{"compound": "Ti2LaSrO6", "space_group": "I-42m, no. 121", "method": "r²SCAN+U", "abs. cross section per particle volume (small sphere in water, 400–700 nm) [μm²/μm³]": 2.0, "abs. cross section per particle volume (small sphere in water, 700–1350 nm) [μm²/μm³]": 14}
{"compound": "YbCaAsCl", "space_group": "R3m, no. 160", "method": "r²SCAN+rVV10", "abs. cross section per particle volume (small sphere in water, 400–700 nm) [μm²/μm³]": 8.0, "abs. cross section per particle volume (small sphere in water, 700–1350 nm) [μm²/μm³]": 5.1}
{"compound": "RhTi3Si3", "space_group": "Cmcm, no. 63", "method": "r²SCAN", "abs. cross section per particle volume (small sphere in water, 400–700 nm) [μm²/μm³]": 16, "abs. cross section per particle volume (small sphere in water, 700–1350 nm) [μm²/μm³]": 5.2}
{"compound": "Rh2Sn3", "space_group": "P63/mmc", "method": "r²SCAN", "abs. cross section per particle volume (small sphere in water, 400–700 nm) [μm²/μm³]": 14, "abs. cross section per particle volume (small sphere in water, 700–1350 nm) [μm²/μm³]": 6.9}
{"compound": "ZnCuCo2Sc4", "space_group": "R-3m, no. 166", "method": "r²SCAN", "abs. cross section per particle volume (small sphere in water, 400–700 nm) [μm²/μm³]": 19, "abs. cross section per particle volume (small sphere in water, 700–1350 nm) [μm²/μm³]": 8.9}
{"compound": "CaPd2Bi", "space_group": "Fm-3m", "method": "r²SCAN", "abs. cross section per particle volume (small sphere in water, 400–700 nm) [μm²/μm³]": 19, "abs. cross section per particle volume (small sphere in water, 700–1350 nm) [μm²/μm³]": 9.9}
{"compound": "ZnAu4Pd", "space_group": "C2/m, no. 12", "method": "r²SCAN", "abs. cross section per particle volume (small sphere in water, 400–700 nm) [μm²/μm³]": 24, "abs. cross section per particle volume (small sphere in water, 700–1350 nm) [μm²/μm³]": 3.7}
{"compound": "IrRuFeW", "space_group": "Pmmm, no. 47", "method": "r²SCAN", "abs. cross section per particle volume (small sphere in water, 400–700 nm) [μm²/μm³]": 7.3, "abs. cross section per particle volume (small sphere in water, 700–1350 nm) [μm²/μm³]": 2.6}
{"compound": "PtBa2Ge3", "space_group": "Fmmm, no. 69", "method": "r²SCAN", "abs. cross section per particle volume (small sphere in water, 400–700 nm) [μm²/μm³]": 15, "abs. cross section per particle volume (small sphere in water, 700–1350 nm) [μm²/μm³]": 6.7}
{"compound": "Nb4NiSi", "space_group": "I422", "method": "r²SCAN", "abs. cross section per particle volume (small sphere in water, 400–700 nm) [μm²/μm³]": 11, "abs. cross section per particle volume (small sphere in water, 700–1350 nm) [μm²/μm³]": 4.4}
{"compound": "La3Mg3IrPd2", "space_group": "P-62m", "method": "r²SCAN", "abs. cross section per particle volume (small sphere in water, 400–700 nm) [μm²/μm³]": 21, "abs. cross section per particle volume (small sphere in water, 700–1350 nm) [μm²/μm³]": 5.4}
{"compound": "Ag2Te3", "space_group": "R-3m", "method": "r²SCAN+rVV10", "abs. cross section per particle volume (small sphere in water, 400–700 nm) [μm²/μm³]": 23, "abs. cross section per particle volume (small sphere in water, 700–1350 nm) [μm²/μm³]": 2.7}
{"compound": "La5Se5S", "space_group": "C2/m, no. 12", "method": "r²SCAN+rVV10", "abs. cross section per particle volume (small sphere in water, 400–700 nm) [μm²/μm³]": 8.7, "abs. cross section per particle volume (small sphere in water, 700–1350 nm) [μm²/μm³]": 25}
{"compound": "InIrZr", "space_group": "Pnma, no. 62", "method": "r²SCAN", "abs. cross section per particle volume (small sphere in water, 400–700 nm) [μm²/μm³]": 13, "abs. cross section per particle volume (small sphere in water, 700–1350 nm) [μm²/μm³]": 4.8}
{"compound": "Rh2La3", "space_group": "R-3c, no. 167", "method": "r²SCAN", "abs. cross section per particle volume (small sphere in water, 400–700 nm) [μm²/μm³]": 14, "abs. cross section per particle volume (small sphere in water, 700–1350 nm) [μm²/μm³]": 5.4}
{"compound": "Sc5Se4S", "space_group": "I4/m, no. 87", "method": "r²SCAN", "abs. cross section per particle volume (small sphere in water, 400–700 nm) [μm²/μm³]": 34, "abs. cross section per particle volume (small sphere in water, 700–1350 nm) [μm²/μm³]": 9.8}
{"compound": "Cu4Y2Ge3Si", "space_group": "P-4m2, no. 115", "method": "r²SCAN", "abs. cross section per particle volume (small sphere in water, 400–700 nm) [μm²/μm³]": 15, "abs. cross section per particle volume (small sphere in water, 700–1350 nm) [μm²/μm³]": 6.8}
{"compound": "Cu4LaGe2", "space_group": "Cmmm, no. 65", "method": "r²SCAN", "abs. cross section per particle volume (small sphere in water, 400–700 nm) [μm²/μm³]": 20, "abs. cross section per particle volume (small sphere in water, 700–1350 nm) [μm²/μm³]": 6.5}
{"compound": "In3RhMg12", "space_group": "P4/mmm, no. 123", "method": "r²SCAN", "abs. cross section per particle volume (small sphere in water, 400–700 nm) [μm²/μm³]": 10, "abs. cross section per particle volume (small sphere in water, 700–1350 nm) [μm²/μm³]": 2.2}
{"compound": "Ti5Si2Bi2", "space_group": "Cmce, no. 64", "method": "r²SCAN", "abs. cross section per particle volume (small sphere in water, 400–700 nm) [μm²/μm³]": 14, "abs. cross section per particle volume (small sphere in water, 700–1350 nm) [μm²/μm³]": 5.8}
{"compound": "ZnLa4Se2S", "space_group": "P2/m, no. 10", "method": "r²SCAN+rVV10", "abs. cross section per particle volume (small sphere in water, 400–700 nm) [μm²/μm³]": 29, "abs. cross section per particle volume (small sphere in water, 700–1350 nm) [μm²/μm³]": 9.1}
{"compound": "Au2AgSc3", "space_group": "P4/mmm, no. 123", "method": "r²SCAN", "abs. cross section per particle volume (small sphere in water, 400–700 nm) [μm²/μm³]": 27, "abs. cross section per particle volume (small sphere in water, 700–1350 nm) [μm²/μm³]": 9.7}
{"compound": "Hf3MnIr2", "space_group": "Cmmm", "method": "r²SCAN", "abs. cross section per particle volume (small sphere in water, 400–700 nm) [μm²/μm³]": 11, "abs. cross section per particle volume (small sphere in water, 700–1350 nm) [μm²/μm³]": 5.1}
{"compound": "Ir3Se8", "space_group": "R-3", "method": "r²SCAN", "abs. cross section per particle volume (small sphere in water, 400–700 nm) [μm²/μm³]": 6.7, "abs. cross section per particle volume (small sphere in water, 700–1350 nm) [μm²/μm³]": 2.7}
{"compound": "NH4AgBr3", "space_group": "P-4m2, no. 115", "method": "r²SCAN", "abs. cross section per particle volume (small sphere in water, 400–700 nm) [μm²/μm³]": 13, "abs. cross section per particle volume (small sphere in water, 700–1350 nm) [μm²/μm³]": 38}
{"compound": "PdMnLaSi2", "space_group": "I-4m2, no. 119", "method": "r²SCAN", "abs. cross section per particle volume (small sphere in water, 400–700 nm) [μm²/μm³]": 15, "abs. cross section per particle volume (small sphere in water, 700–1350 nm) [μm²/μm³]": 6.7}
{"compound": "Pd4BBi", "space_group": "C2/c", "method": "r²SCAN", "abs. cross section per particle volume (small sphere in water, 400–700 nm) [μm²/μm³]": 19, "abs. cross section per particle volume (small sphere in water, 700–1350 nm) [μm²/μm³]": 4.8}
{"compound": "CrTeS", "space_group": "P3m1, no. 156", "method": "r²SCAN+rVV10", "abs. cross section per particle volume (small sphere in water, 400–700 nm) [μm²/μm³]": 16, "abs. cross section per particle volume (small sphere in water, 700–1350 nm) [μm²/μm³]": 7.2}
{"compound": "Sn4PdCo", "space_group": "R-3m, no. 166", "method": "r²SCAN", "abs. cross section per particle volume (small sphere in water, 400–700 nm) [μm²/μm³]": 12, "abs. cross section per particle volume (small sphere in water, 700–1350 nm) [μm²/μm³]": 5.1}
{"compound": "In2Pd", "space_group": "I4/mcm, no. 140", "method": "r²SCAN", "abs. cross section per particle volume (small sphere in water, 400–700 nm) [μm²/μm³]": 17, "abs. cross section per particle volume (small sphere in water, 700–1350 nm) [μm²/μm³]": 2.9}
{"compound": "Sn3InY4", "space_group": "Pmm2, no. 25", "method": "r²SCAN", "abs. cross section per particle volume (small sphere in water, 400–700 nm) [μm²/μm³]": 14, "abs. cross section per particle volume (small sphere in water, 700–1350 nm) [μm²/μm³]": 7.9}
{"compound": "AgYSb2", "space_group": "P4/nmm, no. 129", "method": "r²SCAN", "abs. cross section per particle volume (small sphere in water, 400–700 nm) [μm²/μm³]": 14, "abs. cross section per particle volume (small sphere in water, 700–1350 nm) [μm²/μm³]": 6.4}